Simulation summary

NaTaW3O12 in C2/c by DFT-HSE06 => volume of the conventional unit cell (68 atoms) 1092 Å³